CoMn₅O₁₂ (C2/m, #12), for T = 300 K
functional: r²SCAN+U+rVV10
median phonon group velocity (heat-carrying modes, minimum-κ direction): 1.8 km/s
median lifetime of phonons carrying heat along the worst-conducting direction: 29 ps

Au2TeS (Cm), at 300 K
functional: r²SCAN+rVV10
median vg of heat-carrying phonons along the κ_max direction: 1.3 km/s
median relaxation time of heat-carrying phonons along the highest-κ direction: 21 ps

Mn₂PtS₆ (C2/m, #12), for T = 300 K
functional: r²SCAN+rVV10
median phonon group velocity (heat-carrying modes, minimum-κ direction): 1.5 km/s
median lifetime of phonons carrying heat along the worst-conducting direction: 68 ps

yttrium thiophosphate (P1̄, #2), for T = 300 K
functional: r²SCAN+rVV10
median phonon group velocity (heat-carrying modes, minimum-κ direction): 1.3 km/s
median lifetime of phonons carrying heat along the worst-conducting direction: 24 ps

BaDyCuTe3 (Cmcm), at 300 K
functional: r²SCAN+rVV10
median phonon group velocity (heat-carrying modes, minimum-κ direction): 1.4 km/s
median lifetime of phonons carrying heat along the worst-conducting direction: 25 ps

Ba2Ca2As2O (I4/mmm), at 300 K
functional: r²SCAN+rVV10
median phonon group velocity (heat-carrying modes, minimum-κ direction): 1.7 km/s
median lifetime of phonons carrying heat along the worst-conducting direction: 24 ps

talc (Mg₃Si₄O₁₀(OH)₂) (P1̄, #2), for T = 300 K
functional: r²SCAN+rVV10
median vg of heat-carrying phonons along the κ_max direction: 4.0 km/s

α-zirconium oxide phosphate (C2/m, #12), for T = 600 K
functional: r2SCAN meta-GGA
median phonon group velocity (heat-carrying modes, minimum-κ direction): 2.0 km/s
median lifetime of phonons carrying heat along the worst-conducting direction: 5.2 ps

Sr3BiN (P63/mmc), at 600 K
functional: r²SCAN+rVV10
median phonon group velocity (heat-carrying modes, minimum-κ direction): 1.4 km/s
median lifetime of phonons carrying heat along the worst-conducting direction: 5.3 ps

Ce₂(CN₂)NCl (Cmmm, #65), for T = 600 K
functional: r2SCAN meta-GGA
median group velocity of heat-carrying phonons: 2.3 km/s

MgSiO3 (Pbcn), at 600 K
functional: r2SCAN meta-GGA
median phonon group velocity (heat-carrying modes, minimum-κ direction): 2.5 km/s
median lifetime of phonons carrying heat along the worst-conducting direction: 1.1 ps

KSmF₄ (Pnma, #62), for T = 600 K
functional: r2SCAN meta-GGA
median vg of heat-carrying phonons along the κ_max direction: 2.0 km/s
median relaxation time of heat-carrying phonons along the highest-κ direction: 1.6 ps

CrVS₄ (P6̄m2, #187), for T = 300 K
functional: r²SCAN+rVV10
median phonon group velocity (heat-carrying modes, minimum-κ direction): 1.8 km/s
median lifetime of phonons carrying heat along the worst-conducting direction: 54 ps

Sr₂Cu₃O₅ (Cmmm, #65), for T = 600 K
functional: r2SCAN meta-GGA
median phonon group velocity (heat-carrying modes, minimum-κ direction): 2.0 km/s
median lifetime of phonons carrying heat along the worst-conducting direction: 2.5 ps

ZnSiP (C2/m, #12), for T = 300 K
functional: r2SCAN meta-GGA
median vg of heat-carrying phonons along the κ_max direction: 2.8 km/s
median relaxation time of heat-carrying phonons along the highest-κ direction: 8.0 ps

PrBi₂O₄Br (P4/mmm, #123), for T = 600 K
functional: r2SCAN meta-GGA
median vg of heat-carrying phonons along the κ_max direction: 1.9 km/s
median relaxation time of heat-carrying phonons along the highest-κ direction: 6.0 ps